Calculated properties

compound, symmetry, case, functional, remark, result
rutile SnO2, P42/mnm, Al on Sn's site next to F on O's site, hybrid DFT (HSE06), shallow levels aren't counted, highest stable charge state 1 e; lowest stable charge state 0 e
SnCuPd₄, #12, "neutral vacant Cu site, 36-atom cell", HISS, -, DOS within ~0.4 eV of EF 0.279 states/eV per atom